Computed values

| compound | symmetry | functional | result |
|---|---|---|---|
| C14H26N4O8S | P1 | r2SCAN+rVV10 | me* (32° from [101]) 5.3 m0; me* (19° from [10−1]) 11 m0; me* at 12° from b 25 m0 |
| monoclinic EuHf(AsO4)2 | C2 | r2SCAN | electron m* (∥ b) 0.46 m0; me* (⊥ bc) 0.63 m0; me* along c 0.74 m0 |